Compound	Symmetry	System	Theory	Drift mobility at 300 K (a) [cm²/(V s)]	Drift mobility at 300 K (c) [cm²/(V s)]
tetragonal ordered Ga$_{0.5}$Al$_{0.5}$Sb	P$\bar{4}$m2, No. 115	mobile holes (h⁺)	PBEsol on HSE06 bands with spin–orbit coupling	660	680